Computed values

| Formula | Space group | Theory | Result |
|---|---|---|---|
| Ba6Bi3O2 | I4/mmm | r²SCAN+rVV10 | unit cell volume 798.1 Å³; number of atoms in the cell 22 |
| Co3Au3Sn2 | Pmm2 | DFT (PBEsol) | unit cell volume (Z = 1) 125.5 Å³ |
| Ruddlesden-Popper Ba2ZrO4 | I4/mmm | PET-OMat-S (machine-learned potential) | unit cell volume (Z = 2) 243.4 Å³ |
| pyrite-type silicon diphosphide | Pa-3, cubic | B3LYP | unit cell volume (12 atoms) 193.7 Å³ |